Crystal & Symmetry & System & Method & Remark & Result \\
\hline
monoclinic NbWAl6 intermetallic & C2/m, No. 12 & neutral C interstitial (C_i), 24-atom cell, from the pure elements & optB88-vdW & doubtful: it includes the strain energy of another functional's geometry & ΔEf 1.90 eV \\
monoclinic Sn3GeSe4 & Pm, No. 6 & - & r2SCAN+rVV10 & - & calculated energy gap 0.77 eV \\